{"compound": "Bi₂In₄S₉", "space_group": "P-3c1, trigonal", "method": "r2SCAN shifted to the HSE06 gap", "refractive index at long wavelengths": 2.95, "electronic permittivity": 8.70, "refractive index at 589 nm": 3.39, "birefringence at long wavelengths": 0.048, "birefringence at 589 nm": 0.006, "onset of direct absorption at 1 per μm [eV]": 2.26}
{"compound": "LiEuCu₂F₈", "space_group": "I422, tetragonal", "method": "r2SCAN shifted to the HSE06 gap", "refractive index at long wavelengths": 1.55, "electronic permittivity": 2.40, "refractive index at 589 nm": 1.57, "birefringence at long wavelengths": 0.034, "birefringence at 589 nm": 0.039, "Abbe number": 36}
{"compound": "NaPbErCl₆", "space_group": "P-31c, trigonal", "method": "r2SCAN+rVV10 shifted to the HSE06 gap", "refractive index at long wavelengths": 1.83, "electronic permittivity": 3.37, "refractive index at 589 nm": 1.88, "birefringence at long wavelengths": 0.015, "birefringence at 589 nm": 0.015, "Abbe number": 27}
{"compound": "SrBiNpO₆", "space_group": "P-31c, trigonal", "method": "r2SCAN shifted to the HSE06 gap", "refractive index at long wavelengths": 2.15, "electronic permittivity": 4.63, "refractive index at 589 nm": 2.25, "birefringence at long wavelengths": 0.268, "birefringence at 589 nm": 0.318, "Abbe number": 15}